Calculated properties

| Formula | Symmetry | System | Theory | Volume [Å³/atom] |
|---|---|---|---|---|
| Pd6PtCu | P4/mmm | - | r2SCAN | 14.6 |
| triclinic Ag2MgBe3Al2Te8 | P1 | - | r²SCAN+rVV10 | 27.5 |
| cubic CaIn5S8 | F-43m | - | r²SCAN+rVV10 | 24.2 |
| hexagonal RbBaSb | P63/mmc | - | r2SCAN | 40.6 |
| cubic YPtSn | F-43m | - | PBEsol | 23.6 |
| tetragonal MgLa2SiO6 | I4/m | under biaxial strain of -1.2% in the (001) plane | HSE06 | 10.8 |
| tetragonal LaPt2Al2 | I4/mmm | - | r2SCAN | 19.7 |
| orthorhombic Ir2MoO7 | Cmc21 | - | r²SCAN+rVV10 | 11.1 |